First-principles data

formula, symmetry, method, specific heat at constant volume at 298 K [J g⁻¹ K⁻¹]
Er(SeO3)Cl, "Pnma, #62", r2SCAN meta-GGA, 0.365
PdSO4, "C2/c, #15", r2SCAN meta-GGA, 0.476
KLiZnO2, C2/m, r2SCAN meta-GGA, 0.706
cinnabar (HgS), P3221, r²SCAN+rVV10, 0.200
C2H7N4SBr, "P-1, #2", r²SCAN+rVV10, 0.839
zinc blende MgS, -, r2SCAN meta-GGA, 0.773
YScGe2O7, "C2, #5", r2SCAN meta-GGA, 0.515
K6MnS4, P63mc, r²SCAN+rVV10, 0.626